Simulation summary

When AgGaSn2P4 (I-4, No. 82) is calculated with r²SCAN, the density ρ is 4.77 g cm⁻³, the E_compound − E_competing phases is 39 meV per atom and the cohesive energy is 3.36 eV per atom.
When InSnSiN3 (Pca21, No. 29) is calculated with r²SCAN+rVV10, the density ρ is 5.72 g cm⁻³, the E_compound − E_competing phases is 101 meV per atom and the cohesive energy is 4.70 eV per atom.
When K2AuCuTe2 (C2/m, No. 12) is calculated with DSH, the calculated E_g (direct) is 2.969 eV.
We ran r²SCAN on SrMgCl4 (I41/a, No. 88) and found that its net magnetization is 0.00 μB/atom.
We ran r²SCAN on NiMnTe3 (R-3, No. 148) and found that its calculated energy gap including spin-orbit interaction is 0.00 eV.
When In4Ga2Bi3 (P-1) is calculated with r²SCAN+rVV10, the second-order elastic constant C45 is -0.7 GPa, the second-order elastic constant C46 is -0.1 GPa and the second-order elastic constant C56 is -1.6 GPa.
We ran PBEsol on Mo2Ag2Cu (I4mm, No. 107) (uniaxial [001] strain of +1.6%) and found that its frequency of the lowest Γ-point optical mode (negative values denote imaginary frequencies) is 77.53 cm^-1.
We ran r²SCAN+U on V9O17 (P-1, No. 2) and found that its second-order elastic constant C24 is 2.9 GPa, its second-order elastic constant C25 is 10.9 GPa, its second-order elastic constant C26 is -16.9 GPa, its second-order elastic constant C34 is 21.1 GPa, its second-order elastic constant C35 is 6.0 GPa and its second-order elastic constant C36 is 9.8 GPa.